## Nb3Co4Ag (P3m1, trigonal)
PBEsol results
conventional cell volume: 111.8 Å³
number of atoms in the cell: 8
volume per atom: 13.97 Å³

## Cu2ZnSiTeS3 (Pmn2_1, orthorhombic)
r2SCAN results
conventional cell volume: 316.8 Å³
number of atoms in the cell: 16

## Ta4VMn5 (P4/mmm, tetragonal)
PET-OMat-S (machine-learned potential) results
conventional cell volume: 139.0 Å³
number of formula units Z: 1

## Ni6PbSb (P4/mmm)
PBE results
conventional cell volume: 107.3 Å³
number of formula units Z: 1
volume per atom: 13.41 Å³

## BaSrTi2O6 (P4mm, tetragonal)
r²SCAN+D3(BJ) results
conventional cell volume (10 atoms): 123.0 Å³
volume per atom: 12.30 Å³

## K2PdSe2 (Immm, orthorhombic)
LDA results
conventional cell volume (Z = 2): 251.4 Å³

## Ti3Ta18Nb3Hg5Cd (Cmm2, orthorhombic)
r2SCAN results
conventional cell volume (Z = 2): 1109 Å³

## VGe2 (Fddd, orthorhombic)
PBEsol results
conventional cell volume: 738.4 Å³
number of formula units Z: 16
volume per atom: 15.38 Å³

## BaCr5Te2Se6 (C2/m, monoclinic)
r2SCAN results
conventional cell volume (Z = 2): 643.4 Å³
volume per atom: 22.98 Å³

## CuGaSnSe4 (I-4, tetragonal)
MACE-MPA-0 (machine-learned potential) results
conventional cell volume (Z = 2): 362.3 Å³

## Y4CuTeSe2 (P2/m, monoclinic)
r²SCAN+rVV10 results
conventional cell volume: 200.1 Å³
number of formula units Z: 1
volume per atom: 25.01 Å³

## body-centered cubic Al
EAM (force field) results
conventional cell volume: 33.87 Å³
number of atoms in the cell: 2

## Sc2GeBr2 (R-3m)
r²SCAN+rVV10 results
conventional cell volume (hexagonal axes): 368.7 Å³
number of atoms in the cell: 15

## CaWON2 (P1, triclinic)
r2SCAN results
conventional cell volume (10 atoms): 130.3 Å³
volume per atom: 13.03 Å³

## Li2CaPH (Cmcm, orthorhombic)
PBEsol results
conventional cell volume: 291.0 Å³
number of atoms in the cell: 20

## PtPdAl2 (P4/mmm, tetragonal)
PBEsol results
conventional cell volume (Z = 1): 56.82 Å³

## Hf2ZrVO8 (Pmm2, orthorhombic)
PET-OMat-S (machine-learned potential) results
conventional cell volume: 131.5 Å³
number of atoms in the cell: 12

## BaPd3In2 (P6mm, hexagonal)
r2SCAN results
conventional cell volume (6 atoms): 132.2 Å³

## Cr3Fe3Sn2 (P-6m2, hexagonal)
PBEsol results
conventional cell volume (8 atoms): 108.4 Å³
volume per atom: 13.55 Å³

## PbZn2S3 (Pmn2_1, orthorhombic)
r²SCAN+rVV10 results
conventional cell volume (Z = 2): 268.6 Å³

## low cristobalite (SiO2)
BKS (force field) results
conventional cell volume: 158.1 Å³
number of formula units Z: 4

## Hg5S3SeTe (Imm2, orthorhombic)
PET-OMat-S+D3(BJ) (machine-learned potential) results
conventional cell volume: 567.4 Å³
number of formula units Z: 2

## PbSi3C3Sn (Pm)
r²SCAN+rVV10 results
conventional cell volume: 126.6 Å³
number of atoms in the cell: 8
volume per atom: 15.82 Å³

## SiGe (P2/c, monoclinic)
PBE results
conventional cell volume: 69.14 Å³
number of formula units Z: 2

## Y2Pt2Sn (Immm, orthorhombic)
MACE-MPA-0 (machine-learned potential) results
conventional cell volume: 223.0 Å³
number of formula units Z: 2

## WSnO4 (Pnna)
PET-OMat-S (machine-learned potential) results
conventional cell volume (Z = 4): 342.4 Å³
volume per atom: 14.27 Å³

## GeSiO4 (Cmmm)
PBEsol results
conventional cell volume: 103.5 Å³
number of formula units Z: 2

## Pb3Sn2HgS6 (C2/m)
PBEsol results
conventional cell volume (Z = 2): 581.4 Å³

## Ca2Pt4CuGe3 (P-4m2, tetragonal)
r2SCAN results
conventional cell volume: 182.6 Å³
number of formula units Z: 1
volume per atom: 18.26 Å³

## RbLiCdO2 (P3m1, trigonal)
MACE-MPA-0 (machine-learned potential) results
conventional cell volume: 81.34 Å³
number of formula units Z: 1
volume per atom: 16.27 Å³

## CrRh7 (Fm-3m, cubic)
r2SCAN results
conventional cell volume (Z = 4): 437.4 Å³

## YIr2P (I4_1/amd, tetragonal)
r2SCAN results
conventional cell volume: 552.0 Å³
number of atoms in the cell: 32
volume per atom: 17.25 Å³